DFT results

| formula | symmetry | method | remark | compound formation energy from RPA total energies [eV/atom] |
|---|---|---|---|---|
| tetragonal TiV2 | I4/mmm, #139 | the RPA on formation and cohesion (on r2SCAN's orbitals) | from hcp Ti | 0.19 |